First-principles data

compound & space group & system & method & remark & result \\
\hline
Cu2 Ge1 Mg1 Te4 & I$\bar{4}$2m & Mg antisite on the Cu site & r2SCAN+rVV10 with HSE06 band edges & - & transition level above valence band (+1/0) 0.85 eV; transition level below conduction band (+1/0) 0.03 eV \\
SrCrO4 & I41/a & Cl on O's site & r2SCAN with HSE06 band edges & further charges may be stable & transition level above valence band (+1/0) 2.15 eV; transition level below conduction band (+1/0) 1.70 eV \\
Cl6 Cs2 Ge1 & Fm$\bar{3}$m & Cl self-interstitial & r2SCAN+rVV10 with HSE06 band edges & - & transition level above valence band (+1/-1) 2.00 eV; transition level below conduction band (+1/-1) 1.46 eV \\
amorphous Ga2O3 & - & Pt on Ga's site, mean over sites & HSE06 & this method failed its lab check; a learned potential made the glass; often metastable & transition level above valence band (-1/-2) 4.34 eV; transition level below conduction band (-1/-2) -0.59 eV; transition level above valence band (-2/-3) 3.82 eV; transition level below conduction band (-2/-3) -0.07 eV; transition level above valence band (-1/-3) 4.08 eV; transition level below conduction band (-1/-3) -0.33 eV \\
amorphous Ta$_{2}$O$_{5}$ & - & Pt-for-Ta substitution, averaged over sites & r2SCAN & the same calculation in HSE06 failed its lab check; a learned potential made the glass & transition level above valence band (0/-1) 0.95 eV; transition level above valence band (-1/-2) 2.30 eV; transition level above valence band (-2/-3) 2.12 eV; transition level above valence band (-3/-4) 3.43 eV; transition level above valence band (-1/-3) 2.21 eV \\
cubic Y$_{2}$O$_{3}$ & - & missing Y atom & PBE0 & the host may rearrange around v_Y(+1) & transition level above valence band (+1/0) 1.29 eV \\
α-quartz SiO2 & P3221 & Si vacancy & r2SCAN & v_Si(-3) may not be converged; v_Si(-4) may not be converged & transition level above valence band (-3/-4) 4.71 eV \\
CdGeP$_{2}$ chalcopyrite & - & missing P atom & HSE06 & - & transition level above valence band (+1/0) 0.50 eV; transition level below conduction band (+1/0) 1.17 eV; transition level above valence band (0/-1) 0.76 eV; transition level below conduction band (0/-1) 0.91 eV \\
Na1 P1 Zn1 & P4/nmm & P antisite on the Zn site & r2SCAN with HSE06 band edges & further charges may be stable & transition level above valence band (-1/-3) 1.37 eV; transition level below conduction band (-1/-3) 0.40 eV \\
Be1 Cu2 S4 Si1 & I$\bar{4}$2m & Si antisite on the Be site & r2SCAN with HSE06 band edges & further charges may be stable & transition level above valence band (+2/+1) 0.96 eV; transition level below conduction band (+2/+1) 1.75 eV; transition level above valence band (+1/0) 1.29 eV; transition level below conduction band (+1/0) 1.42 eV; transition level above valence band (0/-2) 2.01 eV; transition level below conduction band (0/-2) 0.70 eV \\
diamond (C) & - & pair made of the H interstitial and the H interstitial & HSE06 & at or just beyond a band edge in HSE06 & transition level above valence band (+2/0) -0.10 eV; transition level below conduction band (+2/0) 5.40 eV \\
double perovskite Ba$_{2}$ScSbO$_{6}$ & - & missing Ba atom & r2SCAN with HSE06 band edges & further charges may be stable & transition level above valence band (-1/-2) 0.76 eV; transition level below conduction band (-1/-2) 4.59 eV \\
Ag2 In2 S1 Te3 & C2 & missing In atom & r2SCAN+rVV10 with HSE06 band edges & further charges may be stable & transition level above valence band (+1/-1) 0.17 eV; transition level below conduction band (+1/-1) 0.89 eV; transition level above valence band (-1/-3) 0.90 eV; transition level below conduction band (-1/-3) 0.16 eV \\
cotunnite-type CaH$_{2}$ & Pnma & Sr-for-Ca substitution & DD-RSH-CAM & - & transition level above valence band (+2/0) 1.51 eV; transition level below conduction band (+2/0) 3.52 eV \\
As2Se3 & P-1 & N on Se's site, site 2i at 0.32 0.78 0.89 & HSE06 & further charges may be stable & transition level above valence band (+1/0) 0.01 eV; transition level below conduction band (+1/0) 1.89 eV; transition level above valence band (0/-1) 0.32 eV; transition level below conduction band (0/-1) 1.58 eV \\
Ag2 Al2 S1 Te3 & C2 & missing S atom & DD-RSH-CAM & - & transition level above valence band (+2/0) 0.48 eV; transition level below conduction band (+2/0) 2.05 eV; transition level above valence band (0/-1) 1.79 eV; transition level below conduction band (0/-1) 0.74 eV; transition level above valence band (-1/-2) 2.20 eV; transition level below conduction band (-1/-2) 0.34 eV \\
wolframite-type MgMoO$_{4}$ & - & missing Mo atom & r2SCAN with HSE06 band edges & - & transition level above valence band (-1/-2) 2.80 eV; transition level below conduction band (-1/-2) 1.15 eV; transition level above valence band (-2/-3) 3.42 eV; transition level below conduction band (-2/-3) 0.52 eV; transition level above valence band (-3/-6) 3.84 eV; transition level below conduction band (-3/-6) 0.11 eV \\
rhombohedral LaGaO$_{3}$ & - & missing O atom & DD-RSH-CAM & - & transition level above valence band (+2/+1) 4.07 eV; transition level below conduction band (+2/+1) 2.43 eV; transition level above valence band (+1/0) 4.19 eV; transition level below conduction band (+1/0) 2.31 eV; transition level above valence band (0/-2) 5.81 eV; transition level below conduction band (0/-2) 0.69 eV \\
Al4 C1 O4 & Cmc2$_{1}$ & O antisite on the C site & HSE06 & further charges may be stable & transition level above valence band (+2/0) 3.00 eV; transition level below conduction band (+2/0) 2.18 eV; transition level above valence band (0/-1) 4.98 eV; transition level below conduction band (0/-1) 0.21 eV \\
alpha-NdB$_{3}$O$_{6}$ & - & Co-for-Nd substitution & HSE06 & 4f levels left out & transition level above valence band (-2/-4) 6.30 eV; transition level below conduction band (-2/-4) 1.08 eV \\
Rb1 S2 Sb1 & P$\bar{1}$ & missing S atom, Wyck. 2i, x/a = 0.33, y/b = 0.98, z/c = 0.37 & DD-RSH-CAM & further charges may be stable & transition level above valence band (+2/+1) 1.32 eV; transition level below conduction band (+2/+1) 1.94 eV; transition level above valence band (+1/0) 1.37 eV; transition level below conduction band (+1/0) 1.89 eV \\
As4 Cd1 Ge2 Mg1 & I$\bar{4}$ & Al-for-Ge substitution, Wyckoff site 2b, x = 0, y = 0, z = 0.5 & HSE06 & - & transition level above valence band (0/-1) 0.02 eV; transition level below conduction band (0/-1) 1.09 eV \\
BaZn2(AsO4)2 & P21/c & Li on Zn's site, site 4e at 0.43 0.08 0.72 & HSE06 & further charges may be stable & transition level above valence band (0/-1) 1.05 eV; transition level below conduction band (0/-1) 4.14 eV \\
Ba2 O7 Si2 Zn1 & C2/c & H interstitial & HSE06 & - & transition level above valence band (+1/-1) 4.05 eV; transition level below conduction band (+1/-1) 1.87 eV \\
Cd2 Se1 Te1 & P$\bar{4}$m2 & Te self-interstitial & HSE06 & - & transition level above valence band (+2/+1) 0.12 eV; transition level below conduction band (+2/+1) 1.23 eV; transition level above valence band (+1/0) 0.31 eV; transition level below conduction band (+1/0) 1.05 eV \\
Al3 B1 C3 & P6$_{3}$cm & missing Al atom, multiplicity 6, Wyckoff letter c, fractional position 0.35, 0, 0.89 & r2SCAN with HSE06 band edges & further charges may be stable & transition level above valence band (+3/-1) 0.68 eV; transition level below conduction band (+3/-1) 1.90 eV; transition level above valence band (-1/-2) 1.14 eV; transition level below conduction band (-1/-2) 1.43 eV; transition level above valence band (-2/-3) 1.59 eV; transition level below conduction band (-2/-3) 0.99 eV \\
Ga1 Pt2 Sb1 Zr2 & I$\bar{4}$2d & H interstitial & HSE06 & - & transition level above valence band (+1/-1) 0.96 eV; transition level below conduction band (+1/-1) 0.44 eV \\
zinc blende GaAs & - & pair made of a missing Ga atom and a C-for-As substitution & HSE06 & C_As–v_Ga(0) can rearrange into a lower defect; the host may rearrange around C_As–v_Ga(0); C_As–v_Ga can rearrange into a lower defect & transition level above valence band (0/-1) 0.17 eV; transition level below conduction band (0/-1) 1.18 eV \\
baddeleyite (ZrO$_{2}$) & - & pair made of the H interstitial and a missing O atom & r2SCAN & - & transition level above valence band (-1/-2) 4.30 eV \\
P4 Si1 Sn1 Zn2 & I$\bar{4}$ & missing Zn atom, multiplicity 2, Wyckoff letter c, fractional position 0, 0.5, 0.25 & r2SCAN with HSE06 band edges & further charges may be stable & transition level above valence band (+2/-2) 0.51 eV; transition level below conduction band (+2/-2) 1.44 eV \\
K1 Na1 Nd1 O5 Ta1 & P4/nmm & Mg-for-Nd substitution & HSE06 & further charges may be stable; 4f levels left out & transition level above valence band (+1/-1) 1.21 eV; transition level below conduction band (+1/-1) 3.76 eV \\
hexagonal La$_{2}$O$_{3}$ & - & Pt-for-La substitution & r2SCAN with HSE06 band edges & further charges may be stable & transition level above valence band (-1/-3) 3.33 eV; transition level below conduction band (-1/-3) 1.96 eV \\